Computed values

SnHf2SiO8 (Immm) by DFT (PBEsol) → unit-cell volume 267.5 Å³, number of formula units Z 2
molybdenum dibromide dioxide (MoO2Br2) (Cc) by optB86b-vdW → unit-cell volume (Z = 4) 450.4 Å³